With r2SCAN+U+rVV10, we obtain for Al2TiBr8 [C2/c] an average titanium spin moment with its induced spin polarisation included of 2 μB.
With r2SCAN+rVV10, we obtain for C10H24Mn2O14 [P-1] an average manganese spin moment with its induced spin polarisation included of 5 μB.
With r2SCAN+U, we obtain for Zr9VO20 [P1] an average vanadium spin moment with its induced spin polarisation included of 1 μB.
With DFT-r2SCAN, we obtain for güggenite (Cu2MgO3) an average copper spin moment with its induced spin polarisation included of 0.77 μB.
Calculations on Y2MnAlC [P4/mmm] with DFT-r2SCAN yield an average manganese spin moment with its induced spin polarisation included of 3.15 μB.
With DFT-r2SCAN, we obtain for MoMn4Ru [F-43m] an average manganese spin moment with its induced spin polarisation included of 2.5 μB.
Calculations on VMn2As [Fm-3m] with DFT-r2SCAN yield an average vanadium spin moment with its induced spin polarisation included of 2.72 μB and an average manganese spin moment with its induced spin polarisation included of 3.49 μB.
Calculations on La8CoNi2Rh [P2/m] with DFT-r2SCAN yield an average cobalt spin moment with its induced spin polarisation included of 0.41 μB.
With DFT-r2SCAN, we obtain for AgRhAsO6 [P-31c] an average silver spin moment with its induced spin polarisation included of 0.64 μB and an average rhodium spin moment with its induced spin polarisation included of 1.3 μB.
With r2SCAN+U, we obtain for PbFeO(BO3) [Pnma] an average iron spin moment with its induced spin polarisation included of 5 μB.
Calculations on V2CrFe [Fm-3m] with DFT-r2SCAN yield an average vanadium spin moment with its induced spin polarisation included of 1.68 μB, an average chromium spin moment with its induced spin polarisation included of 1.89 μB and an average iron spin moment with its induced spin polarisation included of 2.04 μB.
Calculations on α-Li2MnSnS4 with DFT-r2SCAN yield an average manganese spin moment with its induced spin polarisation included of 5 μB.